Computed values

Ag-Al compound AgAl₂ (space group P3̄m1); r2SCAN; bulk resistivity at room temperature: 5 uOhm cm
MgInAlSe₄ (magnesium indium aluminum selenide) (space group I4̄); r2SCAN+rVV10; bulk/shear modulus ratio: 2.05; longitudinal wave velocity: 3.74 km/s; transverse speed of sound: 2.03 km/s; average sound speed v_avg: 2.27 km/s; Debye temperature (ΘD): 225 K; κph,min: 0.48 W m⁻¹ K⁻¹
Sr-Mg-Au compound SrMg₂Au (space group Cmcm), (110) face, 12.3 Å film; PBEsol; calculated band gap: 0.0 eV
NaAs₄O₆At (space group P6/mmm); r2SCAN+rVV10; formation enthalpy: -1.3 eV/atom
P6̄2m TaN(101̄1) on Fm3̄m HfO₂(110); r2SCAN+rVV10; shortest interatomic distance across the interface: 1.89 Å; interface dipole potential: 1.39 eV
CaY₂O₄ (calcium yttrium oxide) (space group Fd3̄m), (111) face, a half-occupied layer of Y termination above Ca, from the bulk band edges; r2SCAN; surface EA: -1.3 eV
Y-Zr-Mn compound YZrMn₁₇ (space group P1); r2SCAN; Y 4d partial density of states at the Fermi level per eV per Y atom: 0.63; Zr 4d partial density of states at the Fermi level per eV per Zr atom: 0.91; Mn 3d partial density of states at the Fermi level per eV per Mn atom: 0.41
CrTiWO6 (space group P42nm), at 300 K; r2SCAN+U; median mean free path of heat carriers: 57 nm; median vg (heat carriers): 3.5 km/s; median phonon scattering time for heat-carrying modes: 14 ps
La-Au-Sn compound La₆Au₅Sn (space group Cmmm); r2SCAN; EFG Vzz (Sn): -4.27 ×10²¹ V/m²; η of the EFG at Sn: 0.39
HfZr₂N₃ (hafnium zirconium nitride) (space group P6̄m2); PET-MAD-S 1.6 (machine-learned potential); formation enthalpy: -2.0 eV/atom
Ca-Ni-Rh compound Ca₂NiRh₂ (space group Immm); r2SCAN; resistivity–mean free path product along the worst axis: 110 ×10⁻¹⁶ Ω m²
Sr-Ag-Zn-Al compound Sr₂Ag₄Zn₃Al (space group P4̄m2); r2SCAN; G: 11.7 GPa; elastic modulus (E): 33.0 GPa; Poisson's ratio ν: 0.41; theoretical density: 6.33 g/cm3; B: 59.4 GPa; universal elastic anisotropy (AU): 5.5
Mg-Rh-Au compound Mg₃Rh₂Au (space group Cmmm); r2SCAN; cell volume per atom: 15 Å³ per atom
PdAuSe₄ (palladium gold selenide) (space group C2/m); r2SCAN; Drude plasma frequency: 4.83 eV; root-mean-square Fermi velocity: 7.36 ×10⁵ m/s; interconnect figure of merit ρλ: 16.5 ×10⁻¹⁶ Ω m²; lowest plasma frequency ωp: 3.02 eV; max. plasma freq.: 5.65 eV; ρλ product along the best axis: 12.6 ×10⁻¹⁶ Ω m²
Rb₂KRuF₆ (rubidium potassium ruthenium fluoride) (space group C2/m); r2SCAN; calculated band gap: 0.8 eV
TiGe₂/Cd₂SeTe(110) interface; r2SCAN with HSE06 band edges (remark: this method failed a lab check: a barrier's change between two contacts on one III–V crystal; this method failed a lab check: a barrier's change between two nitrides or other such compounds on Si or Ge); electron Schottky barrier: -0.143 eV; hole Schottky barrier: 1.24 eV